compound	space group	system	method	workfunction [eV]
tetragonal BiZr2O2(1 0 2) slab	I4/mmm, No. 139	-	DFT-r2SCAN	3.63
Ca5MgIn4	P4/mmm	(100) surface, ending in 5 Ca over MgIn4	DFT-r2SCAN	2.66
tetragonal Ba3LaB24(1 0 0) slab	P4/mmm, No. 123	terminated by 4 B over 16 B	DFT-r2SCAN	3.63
cubic LiRuIn2(1 1 1) slab	Fm-3m, No. 225	-	DFT-r2SCAN	3.51